Calculated properties

LaTeVO₆ (space group Cc, #9) was studied in PBE+U (remark: another spin order may be lower), where its net moment equals 2.00 μB/formula unit. BaPbBr4 (space group I41/amd) was studied in r2SCAN+rVV10, where its net moment equals 0.00 μB/formula unit. Ti20S21 (space group Pmm2) was studied in r2SCAN+rVV10, where its net moment per formula unit equals 0.00 μB. Within r2SCAN meta-GGA, Tc₂CH (space group P6₃/mmc, #194) is found to have a net magnetic moment of 0.00 μB/formula unit. Within r2SCAN meta-GGA, GdCoB₄ (space group Pbam, #55) is found to have a magnetic moment of 0.00 μB/formula unit. Within r2SCAN meta-GGA, La4CoZn (space group P-1) is found to have a net moment of 0.5 μB/formula unit. Zr₆PbBi (space group P4̄m2, #115) was studied in r2SCAN meta-GGA, where its total spin moment equals 1.03 μB/formula unit. Mn2SbVO6 (space group P21/c) was studied in DFT (PBEsol) (remark: not the ground state), where its net magnetic moment equals 11.99 μB/formula unit. BiSbO4 (space group I41/a) was studied in r2SCAN meta-GGA, where its total magnetic moment equals 0.00 μB/formula unit. Tl2Mg2Pt3Se6 (space group R-3m) was studied in r2SCAN+rVV10, where its net magnetic moment equals 0.00 μB per formula unit. Within r2SCANh, alpha-BiNbO₄ is found to have a total magnetic moment of 0.00 μB/formula unit. Mg₂IrAl (space group P6₃/mmc, #194) was studied in r2SCAN meta-GGA, where its total spin moment equals 0.00 μB per formula unit. Within r2SCAN meta-GGA, Nb₄ZnC₃ (space group P6₃/mmc, #194) is found to have a net moment per formula unit of 0.00 μB. Within r2SCAN meta-GGA, EuZn₃In (space group I4mm, #107) (remark: another spin order may be lower) is found to have a magnetic moment of 7.08 μB/formula unit. Within r2SCAN+D3, DyFeO₃ (space group Pnma, #62) (remark: in its own antiferromagnetic order; 4f moments left out) is found to have a magnetic moment per formula unit of 0.00 μB. NbCo₂CdP₃ (space group Amm2, #38) was studied in r2SCAN+rVV10, where its total spin moment per formula unit equals 0.00 μB.